1. intermetallic Ca₂PdPtIn (C2): HSE06 unit cell volume (Z = 4) 461.5 Å³
2. indium aluminum gallium telluride (In₅AlGa₂Te₈) (C2): r²SCAN unit cell volume (32 atoms) 1017 Å³, volume per atom 31.79 Å³